Calculated properties

PET-OMAD-S (machine-learned potential) predicts that In2GaP2As in Imm2 has a volume of the conventional unit cell of 293.1 Å³ and a number of formula units Z of 2.